Simulation summary

r2SCAN meta-GGA predicts that a neutral vacancy on the titanium sublattice in Ba₂ZrTiO₆ [Fm3̄m] (at the Ti-rich extreme) has a change in total magnetization of 0.0 μB. r2SCAN+U predicts that a neutral vacancy on the oxygen sublattice in Ba₃Mn₂O₈ [R3̄m] (O-rich chemical potential, lattice site 6c, frac. coords. [0, 0, 0.33]) has a change in total magnetization of 2 μB. r2SCAN+U gives a neutral vacancy on the cobalt sublattice in CoAs₂O₆ [P3̄1m] (at the Co-rich extreme) a change in total magnetization of 5 μB. r2SCAN+rVV10 predicts that a neutral Te vacancy in rock-salt SrTe [Fm-3m] (Te-rich) has a change in total magnetization of 0.0 μB. r2SCAN+U gives a neutral F vacancy in MnAlF5 [Cmcm] (site 8f at 0 0.17 0.12, F-rich) a change in total magnetization of 1 μB. r2SCAN+U predicts that a neutral Mg vacancy in SrMgNiF6 [P-31c] (Mg-rich) has a change in total magnetization of -2 μB. r2SCAN+U predicts that a neutral O vacancy in La3MoO7 [P212121] (site 4a at 0.21 0.96 0.87, O-rich) has a change in total magnetization of 2 μB. r2SCAN+U predicts that a neutral Ni vacancy in NiNb2O6 [Pbcn] (Ni-rich) has a change in total magnetization of -4 μB. r2SCAN+U predicts that a neutral vacancy on the oxygen sublattice in orthorhombic CaVO₃ (lattice site 8d, (x, y, z) = (0.22, 0.53, 0.7), μ_O at the O-rich limit) has a change in total magnetization of 0.0 μB. r2SCAN+U gives a neutral vacancy on the yttrium sublattice in quadruple perovskite YMn₃Al₄O₁₂ (at the Y-rich extreme) a change in total magnetization of 3 μB. r2SCAN meta-GGA predicts that a neutral vacancy on the germanium sublattice in beta-SrGe(PO₄)₂ (at the Ge-rich extreme) has a change in total magnetization of 0.0 μB. r2SCAN+U gives a neutral vacancy on the oxygen sublattice in La₂Mo₂O₇ [Pnnm] (2a site (0, 0, 0), O-rich conditions) a change in total magnetization of 2 μB.